We ran WC on YMn₂O₆ (P3̄1m) and found that its magnetic moment is 5.00 μB/formula unit.

When BiGaZrO₅ (P2₁/c) is calculated with r2SCAN+rVV10, the magnetic moment is 0.00 μB/formula unit.

When Ag₃PdGaO₄ (C2/m) is calculated with r2SCAN meta-GGA, the magnetic moment is 0.00 μB/formula unit.

We ran r2SCAN meta-GGA on CoRh₂Zn (P4/mmm) and found that its magnetic moment is 3.70 μB/formula unit.

We ran r2SCAN+rVV10 on Ba2Ge (Pnma) and found that its magnetic moment is 0.00 μB/formula unit.

We ran r2SCAN meta-GGA on InZrF7 (P42nm) and found that its magnetic moment is 0.00 μB/formula unit.

We ran r2SCAN meta-GGA on TlBa₂Ta₃O₁₀ (P4/mmm) and found that its magnetic moment is 0.00 μB/formula unit.

We ran r2SCAN meta-GGA on Ni2In-type BaH₂ and found that its magnetic moment is 0.00 μB/formula unit.

We ran r2SCAN+rVV10 on RbZr₄Cl₅ (P2₁/m) and found that its magnetic moment is 0.00 μB/formula unit.

We ran HISS on ScMn₂Ge₄ (I4/mmm) (remark: another spin order may be lower) and found that its magnetic moment is 8.08 μB/formula unit.

When Ca2Ru3O8 (C2/m) is calculated with HSEsol (remark: doubtful: the cell isn't fully relaxed; other calculations of this phase find no net moment), the magnetic moment is 4.00 μB/formula unit.

We ran r2SCAN+U on CuCr₂F₈ (P2₁/c) and found that its magnetic moment is 0.00 μB/formula unit.

When Rb(ClO₄)Ne (Cmcm) is calculated with r2SCAN meta-GGA, the magnetic moment is 0.00 μB/formula unit.

When Sc₃FeO₆ (R3̄) is calculated with HSE06 hybrid DFT (remark: not the ground state), the magnetic moment is 5.0 μB/formula unit.

When Co4Be3B (P4/mmm) is calculated with DFT (PBEsol) (remark: the magnetic order is undecided), the magnetic moment is 0.66 μB/formula unit.

When AlTa₃N₆ (P4̄m2) is calculated with r2SCAN meta-GGA, the magnetic moment is 0.00 μB/formula unit.